PBEsol+SOC predicts that L12 Ir3Ti has a DOS within ~0.2 eV of EF of 0.679 states/eV per atom.